Calculated properties

Calculations on electrons in ScSe2 [C2/m] with r²SCAN + SOC yield a peak relaxation-time-normalized power factor at 300 K of 11 ×10¹⁰ W/(m K² s), a peak relaxation-time-normalized power factor at 600 K of 27 ×10¹⁰ W/(m K² s) and a peak relaxation-time-normalized power factor at 900 K of 46 ×10¹⁰ W/(m K² s). Calculations on holes in YSbF8 [P21/m] with HSE06 + SOC (remark: The holes are so heavy that they may hop rather than move in bands, which the calculation assumes) yield a peak relaxation-time-normalized power factor at 300 K of 5.8 ×10¹⁰ W/(m K² s), a peak relaxation-time-normalized power factor at 600 K of 4.5 ×10¹⁰ W/(m K² s) and a peak relaxation-time-normalized power factor at 900 K of 3.6 ×10¹⁰ W/(m K² s). Calculations on free holes in trigonal Zn₂MgN₂ [P-3m1] with r²SCAN + SOC (remark: The undoped crystal's own electrons and holes change the coefficient by 10 μV/K or more up to 10¹⁸ per cm³ at 600 K and up to 10¹⁹ at 900 K, and the second set's often at heavier doping and lower temperature too. Those values, of which some even have their sign reversed, hang on the gap, and on giving electrons and holes the same relaxation time. r2SCAN usually makes a gap too narrow. HSE06 gives these bands a gap of 1.45 eV) yield a peak relaxation-time-normalized power factor at 300 K of 11 ×10¹⁰ W/(m K² s), a peak relaxation-time-normalized power factor at 600 K of 28 ×10¹⁰ W/(m K² s) and a peak relaxation-time-normalized power factor at 900 K of 54 ×10¹⁰ W/(m K² s). With r²SCAN + SOC, we obtain for free holes in lacroixite (NaAlPO₄F) a peak relaxation-time-normalized power factor at 300 K of 10 ×10¹⁰ W/(m K² s), a peak relaxation-time-normalized power factor at 600 K of 18 ×10¹⁰ W/(m K² s) and a peak relaxation-time-normalized power factor at 900 K of 21 ×10¹⁰ W/(m K² s). With HSE06 + SOC, we obtain for free holes in TiO₂-II a peak relaxation-time-normalized power factor at 300 K of 14 ×10¹⁰ W/(m K² s), a peak relaxation-time-normalized power factor at 600 K of 41 ×10¹⁰ W/(m K² s) and a peak relaxation-time-normalized power factor at 900 K of 61 ×10¹⁰ W/(m K² s). With r²SCAN + SOC, we obtain for electrons in Ag2HgSiSe2S2 [Fmm2] (remark: The undoped crystal's own electrons and holes change the coefficient by 10 μV/K or more up to 10¹⁸ per cm³ at 600 K and up to 10¹⁹ at 900 K, and the second set's often at heavier doping and lower temperature too. Those values hang on the gap, and on giving electrons and holes the same relaxation time. r2SCAN usually makes a gap too narrow. HSE06 gives these bands a gap of 1.08 eV) a peak relaxation-time-normalized power factor at 300 K of 2.2 ×10¹⁰ W/(m K² s), a peak relaxation-time-normalized power factor at 600 K of 11 ×10¹⁰ W/(m K² s) and a peak relaxation-time-normalized power factor at 900 K of 22 ×10¹⁰ W/(m K² s). With r²SCAN + SOC, we obtain for free holes in monoclinic Sr₆TeSe₅ [C2/m] a peak relaxation-time-normalized power factor at 300 K of 6.2 ×10¹⁰ W/(m K² s), a peak relaxation-time-normalized power factor at 600 K of 16 ×10¹⁰ W/(m K² s) and a peak relaxation-time-normalized power factor at 900 K of 24 ×10¹⁰ W/(m K² s). Calculations on electrons in Al2(CN2)3 [R-3c] with r²SCAN + SOC yield a peak relaxation-time-normalized power factor at 300 K of 4.3 ×10¹⁰ W/(m K² s), a peak relaxation-time-normalized power factor at 600 K of 12 ×10¹⁰ W/(m K² s) and a peak relaxation-time-normalized power factor at 900 K of 24 ×10¹⁰ W/(m K² s).